LDA+SOC predicts that Li2RaGeSe4 (I-42m) (+1.6% biaxial strain in the (001) plane, other dimensions held) has a computed electronic band gap of 1.41 eV.
HSE06 gives SrNb2O6 (Pnma) a high-frequency dielectric constant of 4.49, a frequency of the lowest Γ-point optical mode of -83 cm-1 and a highest Γ-point phonon frequency including LO–TO splitting of 904 cm-1.
r2SCAN with HSE06 band edges gives Sn on Bi's site in BaBi2B4O10 (P21/c) (site 4e at 0.27 0.65 0.63) a number of unpaired electrons per defect of charge +1 of 0.00, a number of unpaired electrons per defect of charge 0 of 1 and a number of unpaired electrons per defect of charge -1 of 0.00.
r²SCAN gives Mg2Pd5Bi (Pbam) a density of electronic states at εF of 0.39 per eV per atom.
r2SCAN+rVV10 gives AgIn₄SnSe₈ (R3m) a density of electronic states at εF of 0.18 per eV per atom.
r²SCAN predicts that BaAg₂Zn₂ (P-1) has an electric field gradient Vzz at Ba of -2.01 ×10²¹ V/m², a Ba quadrupolar asymmetry parameter ηQ of 0.07, a Ba quadrupolar coupling constant CQ (absolute value) of 11.5 MHz and a highest NQR transition frequency for Ba of 5.74 MHz.
r²SCAN gives a sheet of NiTe (two layers, turned 180°, Te over Ni) a DOS within ~0.2 eV of EF of 0.775 states/eV per atom.
HSE06 gives CeTi2O5 (Pmmn) a volume of 13.6 Å^3/atom.